First-principles data

Task: estimate the r2SCAN result for monoclinic CsLuP2O7 in P2_1/c.
Answer: size of the Lu NMR quadrupolar coupling CQ 457 MHz and maximum lutetium nuclear quadrupole resonance (NQR) frequency 97.4 MHz

Q: What does r2SCAN+U and HSE06 give for rhombohedral NiCr2GeO6 in R3?
A: The max. longitudinal piezo coefficient e is 0.57 C/m², the maximum longitudinal piezoelectric strain coefficient is 1.9 pC/N, the largest shear component of the piezoelectric strain tensor is 3.3 pC/N, the magnitude of dh is 1.3 pC/N, the longitudinal piezoelectric g constant maximised over direction is 20.4 mV m/N and the largest squared electromechanical coupling coefficient for thickness vibration is 0.9 %.

Q: What does r2SCAN+U give for triclinic Fe4O5F3 in P1?
A: The mean atomic volume is 10.8 Å^3/atom.

Q: What does HSE06 give for SrNiSnN in P4/nmm (remark: doubtful)?
A: The mean density of states in a window of roughly ±0.2 eV centred on EF is 0.198 states/eV per atom.

Q: What does HSEsol give for monoclinic Be2B2O5 in P2_1?
A: The theoretical smallest direct band-gap energy Eg,dir is 10.51 eV, the crystallographic density Dx is 3.18 g/cm³ and the E_hull (compound itself excluded from the hull) is 35 meV atom⁻¹.

Task: estimate the r2SCAN+rVV10 result for monoclinic C10H10Na2O8S2 in P2_1/c.
Answer: enthalpy of formation -0.72 eV per atom

Task: estimate the LDA result for the (100) surface of orthorhombic ZrAgAl in Cmcm (9.3-Å-thick slab).
Answer: work function φ 3.41 eV

Q: What does r2SCAN+rVV10 give for CsYCdSe3 in Cmcm (at 300 K)?
A: The median velocity of phonons carrying heat along the best-conducting direction is 1.3 km s⁻¹ and the median relaxation time of heat-carrying phonons along the highest-κ direction is 7.9 ps.